formula  space group  theory  spin magnetisation [T]
MgTe₈Ti₄  R3̄m, No. 166  r²SCAN+SOC  0.07
ScFe3B2  P6/mmm  r²SCAN+SOC  0.84
NbNi₂Pt₈  C2/m, No. 12  r²SCAN+SOC  0.20
BaNiP₂Ru  I4̄m2, No. 119  r²SCAN+SOC  0.07
Al₄Mn₃Ni  P4/mmm, No. 123  r²SCAN+SOC  0.33
ScCo2Ni4  I4/mmm  r²SCAN+SOC  0.73
Ni₂Pd₉Zn  P4/mmm, No. 123  r²SCAN+SOC  0.28
Co₄RuZr₅  P4/mmm, No. 123  r²SCAN+SOC  0.29
Au₄HfTi  P4/mmm, No. 123  r²SCAN+SOC  0.07
AlCrZr  Imma, No. 74  r²SCAN+SOC  0.22
CeKNiS₃  Cmcm, No. 63  r²SCAN+SOC  0.08
matlockite-type EuFI  -  r²SCAN+SOC  1.06
CuNi₇Rh₂  P1̄, No. 2  r²SCAN+SOC  0.71
FeNiP₂Y  I4̄m2, No. 119  r²SCAN+SOC  0.30